compound	symmetry	theory	theoretical density [g/cm³]	energy above the lowest-energy combination of other phases [meV/atom]	cohesive energy of the solid [eV/atom]	Fermi-level density of states [per eV per atom]
Rh₃NiMg₄	No. 166	r2SCAN meta-GGA	6.66	9	3.87	0.45